Calculated properties

Na$_2$AuSb (space group #63) by r²SCAN → bulk modulus 28 GPa